## AgAuP3 (space group C2/m), at 300 K
r²SCAN results
frequency below which heat is carried (50%): 76 cm-1
frequency below which heat is carried (90%): 196 cm-1

## Sr$_2$CaMgSe$_4$ (space group P2/m), at T = 600 K
r2SCAN+rVV10 results
frequency below which heat is carried (50%): 50 cm-1
frequency below which heat is carried (90%): 122 cm-1

## As$_2$P (space group C2/m), at T = 300 K
r2SCAN+rVV10 results
frequency below which heat is carried (50%): 53 cm-1
frequency below which heat is carried (90%): 123 cm-1

## 8H-Ba$_2$CrTaO$_6$, at T = 300 K
r2SCAN+U results
frequency below which heat is carried (50%): 63 cm-1
frequency below which heat is carried (90%): 238 cm-1

## Mg$_6$SnO$_8$ (space group Fm$\bar{3}$m), at T = 600 K
r²SCAN results
frequency below which heat is carried (50%): 99 cm-1
frequency below which heat is carried (90%): 285 cm-1

## Na2Zn2Si2O7 (space group Ama2), at 300 K
r²SCAN results
frequency below which heat is carried (50%): 57 cm-1
frequency below which heat is carried (90%): 110 cm-1

## montroydite (mercuric oxide), at T = 300 K
r2SCAN+rVV10 results
frequency below which heat is carried (50%): 61 cm-1
frequency below which heat is carried (90%): 219 cm-1

## Sr2Ca2P2O (space group I4/mmm), at 300 K
r²SCAN results
frequency below which heat is carried (50%): 55 cm-1
frequency below which heat is carried (90%): 236 cm-1

## Ti$_2$Pt$_2$InBi (space group I$\bar{4}$2d), at T = 300 K
r²SCAN results
frequency below which heat is carried (50%): 38 cm-1
frequency below which heat is carried (90%): 90 cm-1

## CdZn3S4 (space group P-43m), at 300 K
r²SCAN results
frequency below which heat is carried (50%): 40 cm-1
frequency below which heat is carried (90%): 90 cm-1

## Co$_3$O$_2$F$_4$ (space group P2$_1$/c), at T = 300 K
r2SCAN+U results
frequency below which heat is carried (50%): 87 cm-1
frequency below which heat is carried (90%): 213 cm-1

## CsTiBr$_3$ (space group C2/m), at T = 300 K
r2SCAN+U+rVV10 results
frequency below which heat is carried (50%): 51 cm-1
frequency below which heat is carried (90%): 207 cm-1